{"compound": "monoclinic Pb7C2", "space_group": "P2_1/m, No. 11", "method": "PET-MAD, harmonic, on a structure that the potential relaxed and DFT didn't", "ratio of the lowest phonon gap's upper edge to its lower (1 if there is no gap) by a learned potential": 1, "zero-point energy by a learned potential [meV per atom]": 44.3, "vibrational entropy at 298 K by a learned potential [J/(mol K)]": 466.2}
{"compound": "monoclinic Sr2YSnN3", "space_group": "P2_1/m, No. 11", "method": "PET-MAD, harmonic, on a structure that the potential relaxed and DFT didn't", "ratio of the lowest phonon gap's upper edge to its lower (1 if there is no gap) by a learned potential": 1.03, "zero-point energy by a learned potential [meV per atom]": 46.4, "vibrational entropy at 298 K by a learned potential [J/(mol K)]": 184.8}
{"compound": "Sr3IrO5", "space_group": "C2/c", "method": "PET-OMat, harmonic, on a structure that the potential relaxed and DFT didn't", "ratio of the lowest phonon gap's upper edge to its lower (1 if there is no gap) by a learned potential": 1, "zero-point energy by a learned potential [meV per atom]": 48.1, "vibrational entropy at 298 K by a learned potential [J/(mol K)]": 238.5}
{"compound": "monoclinic Cu2HgBeO5", "space_group": "P2, No. 3", "method": "PET-OMat, harmonic, on a structure that the potential relaxed and DFT didn't", "ratio of the lowest phonon gap's upper edge to its lower (1 if there is no gap) by a learned potential": 1, "zero-point energy by a learned potential [meV per atom]": 68.5, "vibrational entropy at 298 K by a learned potential [J/(mol K)]": 179.1}
{"compound": "tetragonal CaMn2GeN4", "space_group": "I-42m, No. 121", "method": "PET-OMat, harmonic, on a structure that the potential relaxed and DFT didn't", "ratio of the lowest phonon gap's upper edge to its lower (1 if there is no gap) by a learned potential": 1.13, "zero-point energy by a learned potential [meV per atom]": 65.6, "vibrational entropy at 298 K by a learned potential [J/(mol K)]": 148.8}
{"compound": "trigonal Rh2OS2", "space_group": "P3_221, No. 154", "method": "PET-MAD, harmonic, on a structure that the potential relaxed and DFT didn't", "ratio of the lowest phonon gap's upper edge to its lower (1 if there is no gap) by a learned potential": 1.12, "zero-point energy by a learned potential [meV per atom]": 59.7, "vibrational entropy at 298 K by a learned potential [J/(mol K)]": 97.0}
{"compound": "orthorhombic WNiCu2", "space_group": "Pmm2, No. 25", "method": "a learned potential, harmonic, on a structure that the potential relaxed and DFT didn't", "ratio of the lowest phonon gap's upper edge to its lower (1 if there is no gap) by a learned potential": 1, "zero-point energy by a learned potential [meV per atom]": 31.8, "vibrational entropy at 298 K by a learned potential [J/(mol K)]": 127.6}
{"compound": "SiO2", "space_group": "Ia-3", "method": "a learned potential, harmonic, on a structure that the potential relaxed and DFT didn't", "ratio of the lowest phonon gap's upper edge to its lower (1 if there is no gap) by a learned potential": 1.08, "zero-point energy by a learned potential [meV per atom]": 106.9, "vibrational entropy at 298 K by a learned potential [J/(mol K)]": 41.1, "experiment": "SiO2 (alpha, P3121): standard entropy 41.84 J/(mol K) (298 K)"}
{"compound": "orthorhombic YTi3N5", "space_group": "Cmcm, No. 63", "method": "PET-MAD, harmonic, on a structure that the potential relaxed and DFT didn't", "ratio of the lowest phonon gap's upper edge to its lower (1 if there is no gap) by a learned potential": 1, "zero-point energy by a learned potential [meV per atom]": 72.0, "vibrational entropy at 298 K by a learned potential [J/(mol K)]": 147.6}
{"compound": "tetragonal RuO(NO3)2", "space_group": "P4bm, No. 100", "method": "PET-OMat, harmonic, on a structure that the potential relaxed and DFT didn't", "ratio of the lowest phonon gap's upper edge to its lower (1 if there is no gap) by a learned potential": 1.5, "zero-point energy by a learned potential [meV per atom]": 101.9, "vibrational entropy at 298 K by a learned potential [J/(mol K)]": 164}
{"compound": "VMoF8", "space_group": "P21/c", "method": "PET-OMat, harmonic, on a structure that the potential relaxed and DFT didn't", "ratio of the lowest phonon gap's upper edge to its lower (1 if there is no gap) by a learned potential": 1, "zero-point energy by a learned potential [meV per atom]": 52.5, "vibrational entropy at 298 K by a learned potential [J/(mol K)]": 276}
{"compound": "monoclinic Zn3GaN3", "space_group": "P2_1/c, No. 14", "method": "PET-MAD, harmonic, on a structure that the potential relaxed and DFT didn't", "ratio of the lowest phonon gap's upper edge to its lower (1 if there is no gap) by a learned potential": 1.03, "zero-point energy by a learned potential [meV per atom]": 58.8, "vibrational entropy at 298 K by a learned potential [J/(mol K)]": 163.1}
{"compound": "Ca2HgZnS4", "space_group": "I-42m", "method": "a learned potential, harmonic, on a structure that the potential relaxed and DFT didn't", "ratio of the lowest phonon gap's upper edge to its lower (1 if there is no gap) by a learned potential": 1.07, "zero-point energy by a learned potential [meV per atom]": 35.1, "vibrational entropy at 298 K by a learned potential [J/(mol K)]": 273.6}
{"compound": "monoclinic BaPdAl2O5", "space_group": "C2, No. 5", "method": "PET-MAD, harmonic, on a structure that the potential relaxed and DFT didn't", "ratio of the lowest phonon gap's upper edge to its lower (1 if there is no gap) by a learned potential": 1.01, "zero-point energy by a learned potential [meV per atom]": 73.6, "vibrational entropy at 298 K by a learned potential [J/(mol K)]": 182.7}
{"compound": "orthorhombic FeZrF7", "space_group": "Fddd, No. 70", "method": "PET-OMat, harmonic, on a structure that the potential relaxed and DFT didn't", "ratio of the lowest phonon gap's upper edge to its lower (1 if there is no gap) by a learned potential": 1, "zero-point energy by a learned potential [meV per atom]": 52.5, "vibrational entropy at 298 K by a learned potential [J/(mol K)]": 208.8}
{"compound": "tetragonal BaCuFeO3", "space_group": "P4/nmm, No. 129", "method": "PET-OMat, harmonic, on a structure that the potential relaxed and DFT didn't", "ratio of the lowest phonon gap's upper edge to its lower (1 if there is no gap) by a learned potential": 1.02, "zero-point energy by a learned potential [meV per atom]": 49.6, "vibrational entropy at 298 K by a learned potential [J/(mol K)]": 156.0}
{"compound": "monoclinic NiV2O5", "space_group": "C2/c, No. 15", "method": "PET-OMat, harmonic, on a structure that the potential relaxed and DFT didn't", "ratio of the lowest phonon gap's upper edge to its lower (1 if there is no gap) by a learned potential": 1.05, "zero-point energy by a learned potential [meV per atom]": 70.2, "vibrational entropy at 298 K by a learned potential [J/(mol K)]": 134.4}
{"compound": "monoclinic NbWS5", "space_group": "Pm, No. 6", "method": "PET-MAD, harmonic, on a structure that the potential relaxed and DFT didn't", "ratio of the lowest phonon gap's upper edge to its lower (1 if there is no gap) by a learned potential": 1.17, "zero-point energy by a learned potential [meV per atom]": 47.6, "vibrational entropy at 298 K by a learned potential [J/(mol K)]": 172.9}
{"compound": "Mo2N", "space_group": "I41/amd", "method": "a learned potential, harmonic, on a structure that the potential relaxed and DFT didn't", "ratio of the lowest phonon gap's upper edge to its lower (1 if there is no gap) by a learned potential": 1.54, "zero-point energy by a learned potential [meV per atom]": 57.2, "vibrational entropy at 298 K by a learned potential [J/(mol K)]": 70.8}
{"compound": "rhombohedral Li3CaCuTe3", "space_group": "R3m, No. 160", "method": "a learned potential, harmonic, on a structure that the potential relaxed and DFT didn't", "ratio of the lowest phonon gap's upper edge to its lower (1 if there is no gap) by a learned potential": 1.24, "zero-point energy by a learned potential [meV per atom]": 33.4, "vibrational entropy at 298 K by a learned potential [J/(mol K)]": 277.6}
{"compound": "monoclinic Zn2As2O7", "space_group": "C2/c, No. 15", "method": "a learned potential, harmonic, on a structure that the potential relaxed and DFT didn't", "ratio of the lowest phonon gap's upper edge to its lower (1 if there is no gap) by a learned potential": 1.47, "zero-point energy by a learned potential [meV per atom]": 75.0, "vibrational entropy at 298 K by a learned potential [J/(mol K)]": 220}
{"compound": "hexagonal ZrI2", "space_group": "P6_3/mmc, No. 194", "method": "a learned potential, harmonic, on a structure that the potential relaxed and DFT didn't", "ratio of the lowest phonon gap's upper edge to its lower (1 if there is no gap) by a learned potential": 1.33, "zero-point energy by a learned potential [meV per atom]": 25.1, "vibrational entropy at 298 K by a learned potential [J/(mol K)]": 116.1}
{"compound": "monoclinic SmBe2ScS5", "space_group": "Cm, No. 8", "method": "PET-OMat, harmonic, on a structure that the potential relaxed and DFT didn't", "ratio of the lowest phonon gap's upper edge to its lower (1 if there is no gap) by a learned potential": 1, "zero-point energy by a learned potential [meV per atom]": 51.6, "vibrational entropy at 298 K by a learned potential [J/(mol K)]": 215.1}
{"compound": "cubic Sr24Sn3SiO32", "space_group": "Pm-3m, No. 221", "method": "a learned potential, harmonic, on a structure that the potential relaxed and DFT didn't", "ratio of the lowest phonon gap's upper edge to its lower (1 if there is no gap) by a learned potential": 1.06, "zero-point energy by a learned potential [meV per atom]": 50.0, "vibrational entropy at 298 K by a learned potential [J/(mol K)]": 1446}
{"compound": "orthorhombic NaMg5CdInO8", "space_group": "Immm, No. 71", "method": "a learned potential, harmonic, on a structure that the potential relaxed and DFT didn't", "ratio of the lowest phonon gap's upper edge to its lower (1 if there is no gap) by a learned potential": 1, "zero-point energy by a learned potential [meV per atom]": 63.8, "vibrational entropy at 298 K by a learned potential [J/(mol K)]": 283}
{"compound": "Fe2TiO5", "space_group": "Cmcm", "method": "a learned potential, harmonic, on a structure that the potential relaxed and DFT didn't", "ratio of the lowest phonon gap's upper edge to its lower (1 if there is no gap) by a learned potential": 1, "zero-point energy by a learned potential [meV per atom]": 70.1, "vibrational entropy at 298 K by a learned potential [J/(mol K)]": 137.6, "experiment": "standard entropy 156.48 J/(mol K) (pseudobrookite, 298 K)"}
{"compound": "monoclinic GaVO4", "space_group": "P2_1/c, No. 14", "method": "a learned potential, harmonic, on a structure that the potential relaxed and DFT didn't", "ratio of the lowest phonon gap's upper edge to its lower (1 if there is no gap) by a learned potential": 1.09, "zero-point energy by a learned potential [meV per atom]": 76.9, "vibrational entropy at 298 K by a learned potential [J/(mol K)]": 114.6}
{"compound": "tetragonal TaNb5Sn2", "space_group": "P-4m2, No. 115", "method": "a learned potential, harmonic, on a structure that the potential relaxed and DFT didn't", "ratio of the lowest phonon gap's upper edge to its lower (1 if there is no gap) by a learned potential": 1, "zero-point energy by a learned potential [meV per atom]": 26.6, "vibrational entropy at 298 K by a learned potential [J/(mol K)]": 291.2}
{"compound": "orthorhombic Gd2TiGeO7", "space_group": "Imma, No. 74", "method": "a learned potential, harmonic, on a structure that the potential relaxed and DFT didn't", "ratio of the lowest phonon gap's upper edge to its lower (1 if there is no gap) by a learned potential": 1, "zero-point energy by a learned potential [meV per atom]": 67.2, "vibrational entropy at 298 K by a learned potential [J/(mol K)]": 211}
{"compound": "tetragonal Mo2Si", "space_group": "I4/mcm, No. 140", "method": "a learned potential, harmonic, on a structure that the potential relaxed and DFT didn't", "ratio of the lowest phonon gap's upper edge to its lower (1 if there is no gap) by a learned potential": 1.2, "zero-point energy by a learned potential [meV per atom]": 46.5, "vibrational entropy at 298 K by a learned potential [J/(mol K)]": 74.1}
{"compound": "rhombohedral ZrNb2C2", "space_group": "R-3m, No. 166", "method": "a learned potential, harmonic, on a structure that the potential relaxed and DFT didn't", "ratio of the lowest phonon gap's upper edge to its lower (1 if there is no gap) by a learned potential": 1.7, "zero-point energy by a learned potential [meV per atom]": 67.4, "vibrational entropy at 298 K by a learned potential [J/(mol K)]": 92.0}
{"compound": "Ag2HfO3", "space_group": "P63", "method": "PET-MAD, harmonic, on a structure that the potential relaxed and DFT didn't", "ratio of the lowest phonon gap's upper edge to its lower (1 if there is no gap) by a learned potential": 1.06, "zero-point energy by a learned potential [meV per atom]": 51.6, "vibrational entropy at 298 K by a learned potential [J/(mol K)]": 175.8}